With r²SCAN+rVV10, we obtain for Ca5Sb3 (P63/mcm) a μ_0M_s of 0.045 T and a spin polarization at EF of -22 %.

Calculations on monoclinic Sr3GaGe3 (C2/m) with r²SCAN+rVV10 yield a formation enthalpy of -0.65 eV atom⁻¹.

With r2SCAN, we obtain for Ni7Pd (P-6m2) a d ln M/d ln V of 1.16 and a bulk modulus −V(∂P/∂V) of 200 GPa.

With r²SCAN+rVV10, we obtain for ZrGe(001)/hexagonal MoTe2(0001) (remark: this method failed a lab check: work of separation) an ideal work of separation of 0.673 J/m².

With r²SCAN+rVV10, we obtain for Heusler ScCu2In (Fm-3m) a ρ_calc of 7.50 g/cm^3, an energy above the convex hull of competing phases of 8 meV/atom, a cohesive energy Ec of 4.15 eV atom⁻¹ and a DOS at the Fermi level of 0.35 per eV per atom.

Calculations on orthorhombic SrTiCu (Imma) with r2SCAN yield a ρ_calc of 4.85 g/cm^3, an energy above the convex hull of competing phases of 437 meV/atom, a cohesive energy Ec of 3.12 eV atom⁻¹ and a DOS at the Fermi level of 0.73 per eV per atom.

With r²SCAN+rVV10, we obtain for monoclinic La6P2Se3S (C2/m) an orbital-resolved DOS at EF for La 5d (eV⁻¹ per La atom) of 0.59, an orbital-resolved DOS at EF for La 4f (eV⁻¹ per La atom) of 0.12, an orbital-resolved DOS at EF for P 3p (eV⁻¹ per P atom) of 0.060, an orbital-resolved DOS at EF for Se 4p (eV⁻¹ per Se atom) of 0.061 and an orbital-resolved DOS at EF for S 3p (eV⁻¹ per S atom) of 0.039.

With r2SCAN, we obtain for monoclinic YAu6Ga (C2/m) an elastic modulus c11 of 182 GPa, an elastic modulus c12 of 113 GPa, an elastic modulus c13 of 92.9 GPa, an elastic modulus c22 of 135 GPa, an elastic modulus c23 of 108 GPa and an elastic modulus c33 of 129 GPa.

With r2SCAN, we obtain for the (10-14) hexagonal CaGaGe surface (P6_3/mmc) a specific surface energy of 0.68 J/m².

Calculations on monoclinic Ti8Co2Bi (C2/m) with r2SCAN yield a magnitude of the Co spin magnetic moment with spin-orbit coupling of 0.39 μB.

Calculations on carbon replacing oxygen in wolframite-type magnesium wolframate (4g site at (0.28, 0.39, 0.06)) with r²SCAN with HSE06 band edges (remark: further charges may be stable) yield a zero-phonon line for hole capture in charge state +3 of 2.43 eV, a lattice relaxation energy for hole capture by the +3 charge state of 0.94 eV, a mean phonon energy Eph for capture of a hole by the +3 charge state of 89 meV, a lower bound on the Huang–Rhys factor S for hole capture in charge state +3 of 10.6 and an Eem (radiative h⁺ capture, initial charge +3) of 1.49 eV.

With r²SCAN+rVV10 with HSE06 band edges, we obtain for Te vacancy in Ga2Te5 (Cc) (site 4a at 0.0 0.24 0.73, in the growth that favours it most) (remark: further charges may be stable) a formation energy E_f of the defect with charge +2 for a Fermi level at the top of the valence band of 1.24 eV and a formation energy E_f of the defect with charge 0 for a Fermi level at the top of the valence band of 1.14 eV.

Calculations on monoclinic Ba8Rh2N (C2/m) with r²SCAN+rVV10 yield an E_exf of 33.9 meV Å⁻², a per-atom exfoliation energy of 192 meV/atom, a monolayer DOS at EF of 0.79 per eV per atom, a single-layer work function Φ of 2.57 eV and a monolayer thickness t (top to bottom atomic plane) of 4.33 Å.

With r²SCAN with HSE06 band edges, we obtain for a vacancy on the oxygen sublattice in cubic barium yttrium tantalate (in the growth regime where the defect forms most readily) (remark: further charges may be stable; The perfect crystal gains by a distortion that a defect or a carrier set off in another calculation, so it is probably unstable at 0 K, and these numbers are for the undistorted form) a formation energy E_f of the defect with charge +2 for a Fermi level at the top of the valence band of -6.17 eV, a formation energy E_f of the defect with charge +1 for a Fermi level at the top of the valence band of -2.83 eV and a formation energy E_f of the defect with charge 0 for a Fermi level at the top of the valence band of 1.35 eV.

Calculations on trigonal CaCd2P2 (P-3m1) with r2SCAN yield a one-dimensional r.m.s. amplitude of vibration of calcium atoms at 298 K of 0.102 Å, a one-dimensional r.m.s. amplitude of vibration of cadmium atoms at 298 K of 0.106 Å and a one-dimensional r.m.s. amplitude of vibration of phosphorus atoms at 298 K of 0.090 Å.

Calculations on monoclinic CaLa2MoO6 (P2_1/c) with r²SCAN+U yield an effective mass of holes at 20° to the a-axis of 3.9 m_0, a hole effective mass mh* at 20° from the (001) normal of 16 m_0 and a hole mass along the b-axis of 26 m_0.

With HSE06 with spin–orbit coupling, we obtain for Zn0.125Cd0.875Se0.875Te0.125/In0.1875Al0.8125P0.0625Sb0.9375 on GaSb(110) (remark: this method failed a lab check: barrier for electrons) an electron barrier from Zn0.125Cd0.875Se0.875Te0.125 into In0.1875Al0.8125P0.0625Sb0.9375 of 1.049 eV.

With r²SCAN+rVV10, we obtain for rhombohedral Rb4CeY3Te8 (R-3m) a magnetic moment per atom of 0.06 μB per atom.

With r2SCAN, we obtain for orthorhombic Nb3Rh3Pd2 (Pmmm) a plasma frequency of 4.43 eV, a Fermi-surface rms average of vF of 3.92 ×10⁵ m/s, a product of resistivity and mean free path of 11.3 ×10⁻¹⁶ Ω m², a minimum unscreened plasma frequency of 3.47 eV, a largest intraband plasma frequency of 4.93 eV and a resistivity × MFP along the best axis of 8.95 ×10⁻¹⁶ Ω m².

With HSE06, we obtain for a neutral interstitial oxygen atom in orthorhombic Cs2Li2HfSe4 (C222) (36-atom simulation cell) a theoretical largest eigenvalue gap in the neighborhood of the Fermi level of 3.440 eV and a theoretical energy gap between occupied and unoccupied states of 3.440 eV.

With vdW-DF-C09, we obtain for LiVRhTl (F-43m) (on the lattice of LiTaRhTl) a theoretical direct band gap of 0.584 eV.

With MACE-MPA-0 (machine-learned potential), we obtain for tetragonal NiCu2Si (I4/mmm) a volume per atom of 11.4 Å^3/atom.

Calculations on tetragonal GdYS2F2 (P4mm) with r2SCAN yield a me* (DOS) of 0.48 m_0, an effective density of states for electrons at T = 300 K of 8.5e+18 per cm³, an E(next same-spin CB) − E(lowest CB) of 0.98 eV, a hole eff. mass of 0.73 m_0, a DOS effective mass m*_DOS (holes) of 1.9 m_0 and an effective DOS Nv (T = 300 K) of 6.7e+19 per cm³.

Calculations on electrons in TaGa3 (I4/mmm) with r²SCAN with spin–orbit coupling (remark: The undoped crystal's own electrons and holes change the coefficient by 10 μV/K or more up to 10²¹ per cm³ at 300 K, up to 10²¹ at 600 K and up to 10²¹ at 900 K, and the second set's often at heavier doping and lower temperature too. Those values hang on the overlap, and on giving electrons and holes the same relaxation time. HSE06 gives these bands no gap) yield a maximum PF/τ at 300 K of 9.0 ×10¹⁰ W/(m K² s), a maximum PF/τ at 600 K of 28 ×10¹⁰ W/(m K² s) and a maximum PF/τ at 900 K of 47 ×10¹⁰ W/(m K² s).

With r²SCAN+rVV10, we obtain for the (11-23) rhombohedral Cd4ZnTe5 surface (R3m) a specific surface energy of 0.44 J/m².

Calculations on trigonal RbScSnCl6 (P312) with r²SCAN+rVV10 yield a mean Bader basin volume V_Bader of Rb of 28.9 Å^3, a mean Bader basin volume V_Bader of Sc of 9.7 Å^3, a mean Bader basin volume V_Bader of Sn of 22.4 Å^3 and a mean Bader basin volume V_Bader of Cl of 34.9 Å^3.

With r²SCAN with spin–orbit coupling, we obtain for positive charge carriers (holes) in zircon-type bismuth orthovanadate a thermopower at 900 K for a doping level of 1e+18 cm⁻³ of 722 uV/K, a thermopower at 900 K for a doping level of 1e+19 cm⁻³ of 524 uV/K, a thermopower at 900 K for a doping level of 1e+20 cm⁻³ of 328 uV/K and a thermopower at 900 K for a doping level of 1e+21 cm⁻³ of 148 uV/K.

Calculations on trigonal InSnTe3 (P-31m) with r²SCAN+rVV10 yield a volume per atom of 34.4 Å^3/atom.

With r²SCAN+rVV10, we obtain for orthorhombic S2Br2 (sulfur monobromide) (Aea2) a ⟨q_Bader⟩(S) of 0.13 e and a ⟨q_Bader⟩(Br) of -0.13 e.

With r2SCAN, we obtain for Lu2RuB6 (Pbam) a number of electrons in occupied 2p states per B atom of 2.5 and an EF-referenced center of mass of the occupied B 2p partial DOS of -4.75 eV.

With LAK, we obtain for orthorhombic Al6P5As (Pmm2) a theoretical bandgap of 2.11 eV.

With r²SCAN+rVV10, we obtain for orthorhombic Cu(O2)F (C222_1) a first moment of the normalized phonon density of states of 380 cm^-1, a θD (from mean phonon frequency) of 729 K, a largest gap in the phonon spectrum of 497 cm^-1, a vibrational zero-point energy of 70.7 meV/atom and an isochoric specific heat capacity (298 K) of 0.657 kJ/(kg K).